Simulation summary

[r²SCAN] monoclinic AgCu3Ni2Sn2 (Pm): unit cell volume (8 atoms) = 114.0 Å³, volume per atom = 14.24 Å³
[PET-OMat-S (machine-learned potential)] orthorhombic Co3Al2Ge2 (Immm): unit cell volume = 183.8 Å³, number of atoms in the cell = 14
[r2SCAN+rVV10] monoclinic Ac2NSeBr (C2/m): unit cell volume = 591.8 Å³, number of formula units Z = 4, volume per atom = 29.59 Å³
[r²SCAN] triclinic CaSb3 (P-1): unit cell volume (8 atoms) = 243.9 Å³
[PBEsol] trigonal PtSi2C2Sn (P3m1): unit cell volume = 81.07 Å³, number of atoms in the cell = 6
[PET-OMat-S (machine-learned potential)] fluorite-type PtAl2 (Fm-3m): unit cell volume (12 atoms) = 211.5 Å³, volume per atom = 17.63 Å³
[r²SCAN] MgPb5SSe5 (P2/m): unit cell volume (12 atoms) = 330.8 Å³
[r2SCAN+D3(BJ)-ATM] orthorhombic SrLaAgSe3 (Cmcm): unit cell volume (24 atoms) = 655.2 Å³
[PBEsol] tetragonal Pd10Au2SeS (I4/mmm): unit cell volume = 433.1 Å³, number of formula units Z = 2
[r2SCAN+D3(BJ)] trigonal Sr2TeCl2 (P-3m1): unit cell volume (Z = 1) = 158.2 Å³, volume per atom = 31.63 Å³
[MACE-MPA-0+D3(BJ) (machine-learned potential)] Ga5Al3Te3Se5 (P3m1): unit cell volume (16 atoms) = 423.9 Å³
[HSEsol] orthorhombic BaMgGa3 (F222): unit cell volume (20 atoms) = 460.9 Å³
[PBE] tetragonal Nb5AlSn2 (I4/mcm): unit cell volume = 596.8 Å³, number of atoms in the cell = 32
[revTPSS] tetragonal ordered Mg0.5Cd0.5O (P4/mmm): unit cell volume (4 atoms) = 47.10 Å³, volume per atom = 11.78 Å³
[PET-OMat-S (machine-learned potential)] ilmenite NiTiO3 (R-3) (remark: not the ground state): unit cell volume (hexagonal axes, Z = 6) = 311.2 Å³
[r²SCAN] alpha-quartz-type BPO4: unit cell volume = 172.4 Å³, number of formula units Z = 3, volume per atom = 9.580 Å³
[vdW-DF-cx] hexagonal NaAlAsH (P63mc): unit cell volume = 150.3 Å³, number of atoms in the cell = 8, volume per atom = 18.79 Å³
[r²SCAN] orthorhombic Cd(HCO2)(OH) (Pmn21): unit cell volume = 146.2 Å³, number of formula units Z = 2, volume per atom = 10.44 Å³
[PBE] orthorhombic B3P2Sb (Imm2): unit cell volume = 163.8 Å³, number of formula units Z = 2
[r2SCAN+rVV10] trigonal InSiTe3 (P-31m): unit cell volume = 312.8 Å³, number of formula units Z = 2, volume per atom = 31.28 Å³
[r²SCAN] monoclinic Sr2CrVN5 (Cc): unit cell volume = 531.7 Å³, number of formula units Z = 4, volume per atom = 14.77 Å³
[PET-MAD-S 1.6 (machine-learned potential)] GaScAl2N4 (R-3m): unit cell volume (hexagonal axes, 24 atoms) = 222.0 Å³
[r²SCAN] tetragonal FeRh5Pd2 (I4/mmm): unit cell volume = 222.7 Å³, number of atoms in the cell = 16
[PBEsol] orthorhombic Sc2TaPt3 (Immm): unit cell volume = 214.3 Å³, number of formula units Z = 2
[PBEsol] cubic YB12 (Fm-3m): unit cell volume = 414.7 Å³, number of formula units Z = 4
[PBEsol] orthorhombic Hf3Rh6Zn2Ga (Immm): unit cell volume (Z = 2) = 358.6 Å³
[PBEsol] HfZrO4 (Pc): unit cell volume (12 atoms) = 133.2 Å³
[r2SCAN+U] Mg14MnVO16 (P4/mmm): unit cell volume (32 atoms) = 303.4 Å³
[vdW-DF3-opt2] LiSrAl3N4 (P-1): unit cell volume (36 atoms) = 414.4 Å³
[r2SCAN0] CrB-type NiB: unit cell volume = 61.68 Å³, number of atoms in the cell = 8
[r2SCAN+D3(BJ)] monoclinic CaAu2Sn2 (C2/m): unit cell volume (10 atoms) = 239.6 Å³
[PBE] rocksalt InAs (Fm-3m): unit cell volume (Z = 4) = 190.1 Å³